amorphous Si89Al11 oxynitride with 30% N
functional: HSE06 hybrid DFT
remark: a learned potential made the glass
computed band gap Eg including band-tail states: 5.046 eV

non-crystalline SiO2–SrO–Al2O3 (88.2 mol% SiO2, 9.2 mol% SrO, 2.6 mol% Al2O3)
functional: HSE06 hybrid DFT
remark: a learned potential made the glass
computed band gap Eg including band-tail states: 5.732 eV